compound & symmetry & functional & unit cell volume [Å³] & number of formula units Z \\
\hline
SrZnCdF6 & P312 & PBEsol & 137.5 & 1 \\
Be2STe & I-42d & HSE06 & 287.2 & 4 \\